DFT results

According to r2SCAN+rVV10 with HSE06 band edges, Pnma NiGe(011) on Pmn21 Cu2MgSiSe4(110) (remark: this method failed a lab check: a barrier's change between two metals on one substrate) has an electron barrier of 1.15 eV and a hole barrier of 0.97 eV. At the DFT-r2SCAN level, ScWCN (space group P63mc) shows a magnetic moment of 0.00 μB/atom. According to r2SCAN+rVV10, amorphous In72Ga18Zn10 oxide (remark: a learned potential made the glass) has a density of 6.50 g/cm³. At the DFT-PBEsol level, LiZnN (space group F-43m) shows a bulk modulus of 128 GPa. At the MS-PBEl level, Pb3Si2O7 (space group R-3c) (remark: doubtful: it includes the strain energy of another functional's geometry) shows a formation energy of -1.91 eV/atom. At the r2SCAN+rVV10 level, MgCd2Te2S (space group Cmc21) shows a volume of 30.3 Å³/atom. According to r2SCAN with HSE06 band edges, Co on Al's site in CaAlSiO4F (space group C2/c) (in the growth that favours it most) (remark: further charges may be stable) has a formation energy with Fermi level in mid gap of 0.63 eV. At the DFT-r2SCAN level, La5Ag2 (space group C2/c) shows a plasma frequency of 1.92 eV, a rms Fermi velocity of 2.21 ×10⁵ m/s, a resistivity times mean free path of 31.9 ×10⁻¹⁶ Ω m², a lowest plasma frequency of 1.74 eV, a highest plasma frequency of 2.15 eV and a resistivity times mean free path along best axis of 26.3 ×10⁻¹⁶ Ω m². At the DFT-HSE06 level, the (100) face of Ag2Te4O11 (space group P-1) (terminated by O (out of AgTeO4) over half a layer of Ag2Te2, O, O, AgTeO3 (out of AgTeO4) and 3 O, from the bulk band edges) shows a surface electron affinity of 4.13 eV. At the r2SCAN+rVV10 level, C6H4F3N (space group P212121) shows an electron mass (along b) of 2.6 m_e, an electron mass (along c) of 2.7 m_e and an electron mass (along a) of 3.3 m_e. At the DFT-r2SCAN level, barium zirconium titanium sulfide (Ba2ZrTiS6) (space group Fm-3m) shows a volume of 23.9 Å³/atom. According to r2SCAN with HSE06 band edges, V_Sb in Zn2Si2SbAs3 (space group C2) (remark: further charges may be stable) has a zero phonon line (electron capture at charge 0) of 1.01 eV, a relaxation energy (electron capture at charge 0) of 0.48 eV, an emission peak if radiative (electron capture at charge 0) of 0.53 eV and an emission width at 300 K (electron capture at charge 0) of 0.38 eV. According to r2SCAN+U, NiNb2O4(SeO3)2 (space group P-1) has a magnetic moment of 0.00 μB/atom. At the GAM level, strontium ruthenium oxide (SrRu2O6) (space group P-31m) (+0.8% biaxial strain in the (10-10) plane) shows an energy relative to the unstrained cell of 0.468 meV/atom and a mean in-plane stress, positive in tension of 0.954 GPa. According to r2SCAN+U, CaNi(SO4)2 (space group C2/m) has a shear modulus of 42.0 GPa, a Young's modulus of 105 GPa, a Poisson ratio of 0.25, a density of 3.32 g/cm³, a hydrostatic bulk modulus of 64.2 GPa and a universal anisotropy index of 0.81. At the DFT-r2SCAN level, PuCo2Si2 (space group I4/mmm) shows a field gradient Vzz (Co) of -4.28 ×10²¹ V/m², a field gradient's asymmetry (Co) of 0.00, a quadrupole coupling size (Co) of 43.5 MHz, a highest NQR line (Co) of 9.31 MHz, a field gradient Vzz (Si) of 2.44 ×10²¹ V/m² and a field gradient's asymmetry (Si) of 0.00. According to DFT-r2SCAN, nickel gallium boride (Ni5GaB2) (space group Immm) has an interband ε2 (3 eV) of 11 and an interband ε2 (5 eV) of 10. At the r2SCAN+U+rVV10 level, NH4NiPO4·H2O (space group Pmn21) (remark: without LO-TO splitting) shows a highest zone-center phonon of 3559 cm-1. According to r2SCAN+rVV10 with HSE06 band edges, the Sn(110) (I41/amd)/AlInN2(010) (Pmc21) [wurtzite (10-10)] interface, coincidence cell 2 (remark: this method failed a lab check: a barrier's change between two metals on one substrate) has an electron barrier of 0.638 eV and a hole barrier of 1.88 eV. At the DFT-r2SCAN level, niobium aluminum boride (Nb3AlB4) (space group Pmmm) shows a bulk modulus of 235 GPa. At the r2SCAN+rVV10 level, K4H2S (space group I41/amd) shows an electron effective mass of 2.00 m_e. According to DFT-r2SCAN, L12 Ni3Pt (space group Pm-3m) has an interband ε2 (0.5 eV) of 40, an interband ε2 (0.75 eV) of 29, an interband ε2 (1 eV) of 32, an interband ε2 (1.25 eV) of 35, an interband ε2 (1.5 eV) of 32 and an interband ε2 (2 eV) of 23. According to r2SCAN+rVV10 with HSE06 band edges, a ZrSe2/WTeSe van der Waals heterostructure has an electron barrier from the lower sheet into the upper of -0.948 eV. According to DFT-r2SCAN, MgSnGeO5 (space group C2/c) has a density of 5.16 g/cm³.